Calculated properties

r2SCAN+U run on tetragonal LiZnFeF6 (space group #113) finished: formation energy from the elements = -2.74 eV per atom
LDA run on nickeline (NiAs) (space group P63/mmc) finished: lowest zone-center optical phonon frequency (negative if imaginary) = 121.6 cm⁻¹
r2SCAN run on orthorhombic Y2RhPt4Si3 (space group #72) finished: D_calc = 10.94 g/cm3, energy relative to competing phases = 14 meV atom⁻¹, energy of cohesion = 6.21 eV per atom, N(E_F) = 0.38 per eV per atom
PBE0 run on orthorhombic BeCO3 (space group #40) finished: V/N = 10.2 Å³/atom
r2SCAN+rVV10 run on HgHfCl6 (space group R-3) finished: V/N = 24.8 Å³/atom
r2SCAN run on hexagonal MgTiNbB6 (space group #187) finished: computed VBM–CBM gap = 0.00 eV
PBEsol run on monoclinic Li2MoO4·H2O (space group #4) finished: V/N = 12.2 Å³/atom
PBEsol run on rhombohedral ordered Sc0.75Ga0.25N (space group #166), biaxial ε_∥ = -1.2%, (0001) plane finished: a-axis length = 3.099 Å, unit-cell edge length c = 30.43 Å, D_calc = 5.129 g/cm3, mean distance to the closest neighbouring atom = 2.184 Å, shortest Sc–neighbor distance in the first coordination shell = 2.198 Å, largest Sc–ligand distance in the first coordination shell = 2.216 Å
PBE run on trigonal Hg2SI2 (space group #156) finished: D_calc = 6.46 g/cm3, energy relative to competing phases = 102 meV atom⁻¹, energy of cohesion = 1.37 eV per atom
PET-OMat-S (machine-learned potential) run on cubic Mg3InC (space group #221) finished: lowest zone-center optical phonon frequency (negative if imaginary) = 130.8 cm⁻¹
PBE run on Y2Fe3Ir (space group R-3m) finished: D_calc = 8.85 g/cm3, energy relative to competing phases = 28 meV atom⁻¹, energy of cohesion = 5.41 eV per atom, N(E_F) = 0.70 per eV per atom
r2SCAN+rVV10 run on RuAs2P2 (space group P21/c) finished: formation energy from the elements = -0.35 eV per atom
r2SCAN, from the optical spectrum run on MgPdCd (space group Pnma) finished: ω_p,intra = 6.03 eV
PBEsol run on AlB2-type ScB2 finished: a-axis length = 3.127 Å, unit-cell edge length c = 3.483 Å, D_calc = 3.749 g/cm3, mean distance to the closest neighbouring atom = 2.039 Å, shortest Sc–neighbor distance in the first coordination shell = 2.508 Å, largest Sc–ligand distance in the first coordination shell = 2.508 Å [experiment: a = 3.148 Å (AlB2 type, X-ray powder diffraction), density 3.67 g/cm³ (hexagonal)]
r2SCAN+U+rVV10 run on trigonal LiFeW3Cl12 (space group #149) finished: largest atom-resolved magnetic moment = 3.59 μB, magnetisation μ_0M = 0.03 T, energy by which FM order is favored over the best competing order = -126 meV per magnetic atom
r2SCAN+rVV10 with independent particles and HSE06's gap run on tetragonal Ba4AcSbTe4 (space group #139) finished: ε_∞ (IPA) = 7.09, variation of the optical absorption onset with polarisation = 0.80 eV, photovoltaic efficiency limit for an absorber thickness of 500 nm = 24.5 %, absorption coefficient at 589 nm = 7.75 per μm
r2SCAN+U run on triclinic Sr2FeCrO6 (space group #1) finished: D_calc = 5.45 g/cm3, energy relative to competing phases = 67 meV atom⁻¹
r2SCAN run on rhombohedral Sr3GeS4 (space group #160) finished: D_calc = 3.58 g/cm3, energy relative to competing phases = 30 meV atom⁻¹, energy of cohesion = 4.55 eV per atom
r2SCAN run on trigonal Ti3NbGa2 (space group #164) finished: magnetization M = 0.07 Bohr magnetons per atom
PET-OMAD-S (machine-learned potential) run on cubic Li4MgZn3As4 (space group #215) finished: bulk elastic modulus = 54 GPa
PBEsol run on rhombohedral SrCP2 (space group #166) finished: V/N = 29.8 Å³/atom
PBE run on cubic AgLiS (space group #216) finished: V/N = 18.1 Å³/atom
r2SCAN run on orthorhombic RbAc2CuTeS3 (space group #63) finished: magnetization M = 0.00 Bohr magnetons per atom
PET-MAD-S 1.6 (machine-learned potential) run on GaAs, biaxial ε_∥ = -3%, (001) plane finished: strain energy E_s = 14.49 meV atom⁻¹, avg. in-plane stress (+ = tension) = -3.467 GPa